Computed values

SiO₂ in Pnnm
functional: DFT (r2SCAN)
energy above hull (E_hull): 10 meV/atom
cohesive energy of the solid: 6.46 eV per atom
ρ: 2.12 g/cm^3
experiment: SiO2 (α-quartz, P3121): cohesive energy = 6.3861 eV per atom (0 K); SiO2 (γ-tridymite (orthorhombic)): density = 2.26 g/cm³ (293 K)

KSnF₅ in C2/c
functional: DFT (r2SCAN)
energy above hull (E_hull): 10 meV/atom
cohesive energy of the solid: 4.08 eV per atom
ρ: 3.12 g/cm^3
ΔHf (incl. SOC): -2.865 eV per atom

SrCoO₃ in P6₃/mmc
functional: r2SCAN+U
energy above hull (E_hull): 18 meV/atom
ρ: 5.43 g/cm^3
experiment: SrCoO3 (perovskite, Pm-3m): density = 5.605 g/cm³ (from unit-cell volume)

NaIn₃I₈ in C2/m
functional: r2SCAN+rVV10
energy above hull (E_hull): 41 meV/atom
cohesive energy of the solid: 2.43 eV per atom
ρ: 4.36 g/cm^3
ΔHf (incl. SOC): -0.693 eV per atom

TaPCl10 in P-1
functional: r2SCAN+rVV10
energy above hull (E_hull): 0.0 meV/atom
cohesive energy of the solid: 3.38 eV per atom
ρ: 3.04 g/cm^3
ΔHf (incl. SOC): -1.292 eV per atom

CsH₃As₄O₁₂ in P1
functional: DFT (r2SCAN)
energy above hull (E_hull): 0.0 meV/atom
cohesive energy of the solid: 3.99 eV per atom
ρ: 3.88 g/cm^3

BaNiPaS₃ in Cmcm
functional: DFT (r2SCAN)
energy above hull (E_hull): 25 meV/atom
cohesive energy of the solid: 5.46 eV per atom
ρ: 6.39 g/cm^3
ΔHf (incl. SOC): -1.804 eV per atom

C₁₄H₁₅N₃O₄ in P1̄
functional: r2SCAN+rVV10
energy above hull (E_hull): 230 meV/atom
cohesive energy of the solid: 4.92 eV per atom
ρ: 1.51 g/cm^3

KSr2PuCl8 in P2/m
functional: r2SCAN+rVV10
energy above hull (E_hull): 91 meV/atom
cohesive energy of the solid: 4.20 eV per atom
ρ: 3.25 g/cm^3
ΔHf (incl. SOC): -2.606 eV per atom

K3Nd3PaS8 in R-3m
functional: r2SCAN+rVV10
remark: 4f levels left out
energy above hull (E_hull): 26 meV/atom
ρ: 3.94 g/cm^3
total mag. moment w/o 4f contribution: 1 μB per formula unit
ΔHf (incl. SOC): -2.075 eV per atom

K2SiTe5 in I4/mcm
functional: r2SCAN+rVV10
energy above hull (E_hull): 5 meV/atom
cohesive energy of the solid: 3.00 eV per atom
ρ: 4.61 g/cm^3
ΔHf (incl. SOC): -0.592 eV per atom

Tl(BF4)F in P-1
functional: DFT (r2SCAN)
energy above hull (E_hull): 24 meV/atom
cohesive energy of the solid: 4.43 eV per atom
ρ: 4.78 g/cm^3
ΔHf (incl. SOC): -2.595 eV per atom

HgBeSe2 in Pna21
functional: DFT (r2SCAN)
energy above hull (E_hull): 30 meV/atom
cohesive energy of the solid: 2.90 eV per atom
ρ: 6.81 g/cm^3
ΔHf (incl. SOC): -0.577 eV per atom

C₄H₄MnN₈O₂ in P2₁/c
functional: r2SCAN+rVV10
energy above hull (E_hull): 520 meV/atom
cohesive energy of the solid: 4.57 eV per atom
ρ: 2.11 g/cm^3

CsPuHBr₆ in P1
functional: r2SCAN+rVV10
energy above hull (E_hull): 59 meV/atom
cohesive energy of the solid: 3.14 eV per atom
ρ: 4.40 g/cm^3
ΔHf (incl. SOC): -1.403 eV per atom

FrRa2Ni2F9 in R3m
functional: r2SCAN+U
energy above hull (E_hull): 16 meV/atom
ρ: 7.18 g/cm^3
ΔHf (incl. SOC): -3.171 eV per atom

perovskite ScVO₃
functional: r2SCAN+U
energy above hull (E_hull): 35 meV/atom
ρ: 4.62 g/cm^3

LiCu(SO4)F in C2/c
functional: DFT (r2SCAN)
energy above hull (E_hull): 4 meV/atom
cohesive energy of the solid: 4.29 eV per atom
ρ: 3.52 g/cm^3

BaAgPuO₅ in C2/c
functional: r2SCAN+U
energy above hull (E_hull): 98 meV/atom
ρ: 6.72 g/cm^3

NaYMnBr₆ in P3̄1c
functional: r2SCAN+U+rVV10
energy above hull (E_hull): 6 meV/atom
ρ: 3.99 g/cm^3

K3NaPa2Se6 in C2/m
functional: r2SCAN+rVV10
energy above hull (E_hull): 34 meV/atom
cohesive energy of the solid: 4.43 eV per atom
ρ: 4.97 g/cm^3
ΔHf (incl. SOC): -1.606 eV per atom

Cs₂KCl₃ in P3̄m1
functional: r2SCAN+rVV10
energy above hull (E_hull): 37 meV/atom
cohesive energy of the solid: 3.36 eV per atom
ρ: 3.04 g/cm^3

K₂TiO₃ in Cmcm
functional: DFT (r2SCAN)
energy above hull (E_hull): 0.0 meV/atom
cohesive energy of the solid: 5.14 eV per atom
ρ: 3.04 g/cm^3
experiment: density = 3.1 g/cm³ (orthorhombic, 298 K)

CaSc₂S₄ in Cmcm
functional: DFT (r2SCAN)
energy above hull (E_hull): 10 meV/atom
cohesive energy of the solid: 5.40 eV per atom
ρ: 2.95 g/cm^3

Fr2RbAt3 in P-3m1
functional: r2SCAN+rVV10
energy above hull (E_hull): 42 meV/atom
ρ: 5.41 g/cm^3
ΔHf (incl. SOC): -1.400 eV per atom

EuScGe₂O₇ in C2
functional: DFT (r2SCAN)
energy above hull (E_hull): 13 meV/atom
cohesive energy of the solid: 5.71 eV per atom
ρ: 5.14 g/cm^3

cubic perovskite CsSrCl₃
functional: r2SCAN+rVV10
energy above hull (E_hull): 36 meV/atom
cohesive energy of the solid: 4.01 eV per atom
ρ: 3.05 g/cm^3

Ca₂ScGaS₅ in Cmc2₁
functional: DFT (r2SCAN)
energy above hull (E_hull): 31 meV/atom
cohesive energy of the solid: 4.78 eV per atom
ρ: 3.11 g/cm^3

Na₆InF₁₂ in R3̄
functional: DFT (r2SCAN)
energy above hull (E_hull): 31 meV/atom
cohesive energy of the solid: 3.48 eV per atom
ρ: 3.03 g/cm^3

BaCaCrF₇ in P2₁/c
functional: r2SCAN+U
energy above hull (E_hull): 32 meV/atom
ρ: 4.25 g/cm^3

C13H9CoNO5 in Imma
functional: r2SCAN+rVV10
energy above hull (E_hull): 253 meV/atom
cohesive energy of the solid: 5.31 eV per atom
ρ: 1.71 g/cm^3

NaLi2TcO4 in I-42m
functional: DFT (r2SCAN)
energy above hull (E_hull): 69 meV/atom
cohesive energy of the solid: 4.60 eV per atom
ρ: 3.54 g/cm^3